Formula & Space group & Method & Result \\
\hline
TiV5(PO4)6 & P1 & r2SCAN+U & bulk modulus B 151 GPa \\
BaPtN & #131 & r2SCAN meta-GGA & second-order elastic constant C$_{11}$ 249 GPa; second-order elastic constant C$_{12}$ 61.9 GPa; second-order elastic constant C$_{13}$ 53.4 GPa; second-order elastic constant C$_{33}$ 126 GPa; second-order elastic constant C$_{44}$ 33.1 GPa; second-order elastic constant C$_{66}$ 24.8 GPa \\